First-principles data

Task: estimate the r2SCAN result for Ca2IrCdN [P4/mmm].
Answer: unscreened plasma energy of the conduction electrons 4.13 eV, unscreened plasma energy (minimum over polarisation directions) 4.01 eV, first (lowest) plasmon energy 8.50 eV, −ε_1/ε_2 at 633 nm 0.64 and percentage of solar radiation absorbed by an opaque slab 43 %

Task: estimate the r²SCAN+rVV10 result for Ce3MnBi5 [P6_3/mcm, No. 193].
Answer: unscreened plasma energy of the conduction electrons 3.01 eV, unscreened plasma energy (minimum over polarisation directions) 2.12 eV, first (lowest) plasmon energy 14.49 eV, percentage of solar radiation absorbed by an opaque slab 46 %, visible transmittance T_vis at a film thickness of 10 nm 24 % and spectral extent of optical hyperbolicity 0.00 eV

Q: What does r2SCAN give for YMg2Zn9 [R-3m, No. 166]?
A: The unscreened plasma energy of the conduction electrons is 4.82 eV, the unscreened plasma energy (minimum over polarisation directions) is 4.52 eV, the first (lowest) plasmon energy is 12.37 eV, the −ε_1/ε_2 at 633 nm is 0.20, the percentage of solar radiation absorbed by an opaque slab is 32 % and the visible transmittance T_vis at a film thickness of 10 nm is 12 %.

Task: estimate the r2SCAN result for Ti4AlGeC2 [P-6m2, No. 187].
Answer: unscreened plasma energy of the conduction electrons 3.75 eV, unscreened plasma energy (minimum over polarisation directions) 2.90 eV, first (lowest) plasmon energy 17.12 eV, percentage of solar radiation absorbed by an opaque slab 47 %, visible transmittance T_vis at a film thickness of 10 nm 28 % and spectral extent of optical hyperbolicity 0.00 eV

Task: estimate the r2SCAN result for VPd2 [Immm, No. 71].
Answer: unscreened plasma energy of the conduction electrons 3.72 eV, first (lowest) plasmon energy 9.65 eV, percentage of solar radiation absorbed by an opaque slab 37 %, visible transmittance T_vis at a film thickness of 10 nm 12 % and average interband contribution to Im(ε) in the 800–2500 nm range 47

Task: estimate the r²SCAN+rVV10 result for Y3Sb2Se [P-3m1, No. 164].
Answer: unscreened plasma energy of the conduction electrons 3.68 eV, unscreened plasma energy (minimum over polarisation directions) 3.11 eV, first (lowest) plasmon energy 15.34 eV, percentage of solar radiation absorbed by an opaque slab 62 %, visible transmittance T_vis at a film thickness of 10 nm 41 % and spectral extent of optical hyperbolicity 0.00 eV

Task: estimate the r2SCAN result for Mg2Cu3Ge [P6_3/mmc, No. 194].
Answer: unscreened plasma energy of the conduction electrons 5.30 eV, unscreened plasma energy (minimum over polarisation directions) 4.47 eV, first (lowest) plasmon energy 15.12 eV, −ε_1/ε_2 at 633 nm 0.06, percentage of solar radiation absorbed by an opaque slab 37 % and visible transmittance T_vis at a film thickness of 10 nm 15 %

Task: estimate the r2SCAN result for LaSc2Se4 [Cmcm, No. 63].
Answer: unscreened plasma energy of the conduction electrons 2.11 eV, unscreened plasma energy (minimum over polarisation directions) 1.40 eV, first (lowest) plasmon energy 16.92 eV, percentage of solar radiation absorbed by an opaque slab 73 %, visible transmittance T_vis at a film thickness of 10 nm 81 % and spectral extent of optical hyperbolicity 0.21 eV

Q: What does r2SCAN give for Mo3AuN [Pm-3m, No. 221]?
A: The unscreened plasma energy of the conduction electrons is 5.36 eV, the first (lowest) plasmon energy is 11.74 eV, the −ε_1/ε_2 at 633 nm is 0.21, the percentage of solar radiation absorbed by an opaque slab is 35 %, the visible transmittance T_vis at a film thickness of 10 nm is 16 % and the average interband contribution to Im(ε) in the 800–2500 nm range is 46.

Task: estimate the r2SCAN result for V3Mn2Fe [P4/mmm, No. 123].
Answer: unscreened plasma energy of the conduction electrons 4.62 eV, first (lowest) plasmon energy 15.61 eV, percentage of solar radiation absorbed by an opaque slab 45 %, visible transmittance T_vis at a film thickness of 10 nm 23 %, spectral extent of optical hyperbolicity 0.00 eV and average interband contribution to Im(ε) in the 800–2500 nm range 29

Task: estimate the r2SCAN result for Ca5Mg4 [I4/mmm, No. 139].
Answer: unscreened plasma energy of the conduction electrons 3.40 eV, unscreened plasma energy (minimum over polarisation directions) 3.25 eV, first (lowest) plasmon energy 9.51 eV, −ε_1/ε_2 at 633 nm 1.4, percentage of solar radiation absorbed by an opaque slab 26 % and visible transmittance T_vis at a film thickness of 10 nm 45 %

Q: What does r2SCAN give for Zr4Rh [I4/m]?
A: The unscreened plasma energy of the conduction electrons is 4.27 eV, the unscreened plasma energy (minimum over polarisation directions) is 3.79 eV, the first (lowest) plasmon energy is 12.76 eV, the −ε_1/ε_2 at 633 nm is 0.25, the percentage of solar radiation absorbed by an opaque slab is 37 % and the visible transmittance T_vis at a film thickness of 10 nm is 22 %.